With r²SCAN, we obtain for AlCuSeTe (space group I2<sub>1</sub>2<sub>1</sub>2<sub>1</sub>, no. 24) a unit-cell volume (Z = 4) of 391.2 Å³.